DFT results

SrZnO2 (Pnma), (101) surface | r²SCAN+rVV10 | valence band maximum below the vacuum level: 4.28 eV
AsSbSe2Te (R3m, rhombohedral), nanosheet, 3 layers | DFT (LDA) (remark: doubtful) | valence band maximum below the vacuum level: 5.31 eV
Ge5O6F8 (C2/m), (010) surface | r²SCAN+rVV10 | valence band maximum below the vacuum level: 10.53 eV
S3SeTi2 (Cm, monoclinic), nanosheet, 1 layer | PBE+D3(BJ) | valence band maximum below the vacuum level: 6.25 eV
B3 magnesium selenide (110) surface, 6.3 Å film | DFT-r2SCAN | valence band maximum below the vacuum level: 6.13 eV
bismuth telluride (Bi2Te3) (R-3m, rhombohedral), nanosheet, 2 layers | vdW-DF-cx | valence band maximum below the vacuum level: 5.08 eV; vs experiment: Bi2Te3 (R-3m): surface ionisation energy = 5.3 eV (photoemission threshold)
zirconia (ZrO2) (P4_2/nmc, tetragonal), (100) surface, 7.2 Å film | PBE0@PBE | valence band maximum below the vacuum level: 7.42 eV
Ag2Cd3Cl8 (R-3m), (0001) surface | r²SCAN+rVV10 | valence band maximum below the vacuum level: 6.49 eV